Computed values

When Sb2 Sn3 Te6 [Cmcm, No. 63] is calculated with r²SCAN+rVV10, the density is 6.30 g/cm³, the energy above competing phases is 35 meV/atom, the cohesive energy is 2.97 eV/atom and the states at Fermi level is 0.01 per eV per atom.

We ran r2SCAN meta-GGA on C2 Pt1 S2 Sr5 [Cmcm, No. 63] and found that its density is 4.37 g/cm³, its energy above competing phases is 70 meV/atom, its cohesive energy is 4.76 eV/atom and its states at Fermi level is 0.24 per eV per atom.

When orthorhombic Nb3B4(001) on tetragonal MgF2(110) is calculated with r²SCAN+rVV10 with HSE06 band edges (remark: this method failed a lab check: a barrier's change between two metals on one substrate), the electron barrier is 2.62 eV and the hole barrier is 7.01 eV.

When Ga1 Te2 Ti5 [I4/mcm, No. 140] is calculated with r2SCAN meta-GGA, the net spin moment (with spin-orbit coupling) is 0.70 μB per formula unit.

When Y6InP2Se3 [C2/m] is calculated with r2SCAN meta-GGA, the unscreened plasma energy of free electrons is 3.01 eV, the least unscreened plasma energy over polarisations is 2.70 eV, the lowest plasmon is 15.96 eV, the sunlight absorbed by an opaque piece is 60 %, the daylight through a 10 nm film is 55 % and the width of hyperbolic range is 0.00 eV.

When Al4 As2 Se3 [P1, No. 1] is calculated with r²SCAN+rVV10, the calculated band gap is 2.02 eV.

When Ba3 Fe2 O9 W1 [P-3m1, No. 164] is calculated with r²SCAN+U, the vibrational free energy (50 K) is 56 meV/atom, the vibrational free energy (100 K) is 54 meV/atom, the vibrational free energy (200 K) is 43 meV/atom, the vibrational free energy (298 K) is 24 meV/atom, the vibrational free energy (600 K) is -75 meV/atom and the vibrational free energy (1000 K) is -261 meV/atom.

When C5 Si3 Ti2 [P3m1, No. 156] is calculated with r2SCAN meta-GGA (remark: doubtful), the hole mass (harmonic mean over directions) is 1.946 m_e.

When Ni1 O6 Pb1 Sr3 [R-3c, No. 167] is calculated with r²SCAN+U and HSE06, the highest polar longitudinal frequency is 535 cm-1.

When B1 Cu2 Ga1 S4 [I-4, No. 82] is calculated with HSE06 hybrid DFT, the calculated least direct gap is 3.10 eV, the calculated band gap with spin-orbit coupling is 3.10 eV, the density is 4.23 g/cm³ and the energy above competing phases is 9 meV/atom.

When Bi1 Ca2 O4 [Fd-3m, No. 227] is calculated with r2SCAN meta-GGA, the calculated band gap is 0.30 eV.

We ran r2SCAN meta-GGA on Ge2 La3 Zn1 [Pnma, No. 62] and found that its electrons per atom (filled shells, La 5d) is 2.2, its band centre from the Fermi level (filled shells, La 5d) is -1.62 eV, its electrons per atom (filled shells, La 4f) is 0.1, its band centre from the Fermi level (filled shells, La 4f) is -1.22 eV, its electrons per atom (filled shells, Zn 3d) is 9.9 and its band centre from the Fermi level (filled shells, Zn 3d) is -7.35 eV.